Simulation summary

Q: What does MACE-MPA-0 (machine-learned potential) give for molybdenum mononitride (Pnma, orthorhombic)?
A: The cell volume V (8 atoms) is 79.68 Å³ and the volume per atom is 9.960 Å³.

Q: What does r2SCAN give for ZnScN (Pmma, orthorhombic)?
A: The unit cell volume (Z = 26) is 957.8 Å³.

Task: estimate the PBEsol result for Al₅N₂As₃ (R3m, rhombohedral).
Answer: volume of the conventional unit cell (hexagonal axes) 519.6 Å³ and number of atoms in the cell 30

Task: estimate the r2SCAN+rVV10 result for SnGeSe₂ (R3m, rhombohedral).
Answer: unit cell volume (hexagonal axes, 12 atoms) 313.4 Å³

Q: What does BLYP give for MgZnS₂ (P-4m2, tetragonal)?
A: The cell volume V is 89.81 Å³, the number of formula units Z is 1 and the volume per atom is 22.45 Å³.

Q: What does r2SCAN give for Al₉P (P4/mmm, tetragonal)?
A: The unit cell volume is 159.1 Å³, the number of formula units Z is 1 and the volume per atom is 15.91 Å³.

Q: What does SevenNet-0 (machine-learned potential) give for Ti3Si3Mo2Ru4 (I4/mmm)?
A: The volume of the conventional unit cell (24 atoms) is 334.7 Å³ and the volume per atom is 13.95 Å³.

Task: estimate the r2SCAN+rVV10 result for Tl2PbS2 (P-3m1).
Answer: unit cell volume (5 atoms) 143.0 Å³ and volume per atom 28.60 Å³

Task: estimate the optB88-vdW result for Cd₄S₂SeTe (P4mm, tetragonal).
Answer: unit cell volume (8 atoms) 202.2 Å³ and volume per atom 25.27 Å³

Q: What does HSE06 give for SnPbTi₂O₆ (I4mm, tetragonal)?
A: The cell volume V (20 atoms) is 270.4 Å³.

Task: estimate the MACE-MPA-0 (machine-learned potential) result for divanadium nitride (I4₁/amd, tetragonal).
Answer: cell volume 127.9 Å³ and number of formula units Z 4

Task: estimate the r2SCAN result for Ba₂SnO₂Se₂ (I4/mmm, tetragonal).
Answer: unit-cell volume (14 atoms) 316.1 Å³